La2Rh2Zn (Immm); r²SCAN; average Bader volume of La: 22.2 Å³; average Bader volume of Rh: 23.7 Å³; average Bader volume of Zn: 17.8 Å³
ordered RhIn0.75Al0.25 (P4/mmm); r²SCAN; average Bader volume of Rh: 18.8 Å³; average Bader volume of In: 14.8 Å³; average Bader volume of Al: 5.6 Å³
CoTa2O6 (cobalt tantalate) (P42/mnm); r²SCAN+U; average Bader volume of Co: 9.2 Å³; average Bader volume of Ta: 8.9 Å³; average Bader volume of O: 12.7 Å³
RbTlO2 (R-3m); r²SCAN; average Bader volume of Rb: 22.3 Å³; average Bader volume of Tl: 16.6 Å³; average Bader volume of O: 14.1 Å³
Cs2CaCd2Se4 (C2/m); r²SCAN+rVV10; average Bader volume of Cs: 38.0 Å³; average Bader volume of Ca: 14.3 Å³; average Bader volume of Cd: 20.6 Å³; average Bader volume of Se: 37.8 Å³
Y3Co13B2 (P6/mmm); r²SCAN; average Bader volume of Y: 14.0 Å³; average Bader volume of Co: 13.2 Å³; average Bader volume of B: 8.4 Å³
Co13Ni3 (Amm2); r²SCAN; average Bader volume of Co: 10.6 Å³; average Bader volume of Ni: 10.8 Å³
Y2Rh5CuSi2 (P4/mbm); r²SCAN; average Bader volume of Y: 13.6 Å³; average Bader volume of Rh: 19.1 Å³; average Bader volume of Cu: 13.7 Å³; average Bader volume of Si: 10.7 Å³